Simulation summary

Compound, Symmetry, Functional, RPBE adsorption energy of C [eV]
ThVN₂(103) slab, Pnma, RPBE, 1.91